formula	space group	case	functional	remark	peak directionally averaged thermoelectric power factor for electrons, predicted by a model fit to full matrix elements [μW/(cm K²)]
TbHBr2	P63/mmc	-	a model fitted to full electron-phonon transport (PBEsol, on bands fitted to HSE06's)	-	8.3
Ag2ZnSiTe4	I-4	carriers: electrons	a model fitted to full electron-phonon transport (PBEsol, on bands fitted to HSE06's, with spin-orbit coupling)	not converged	12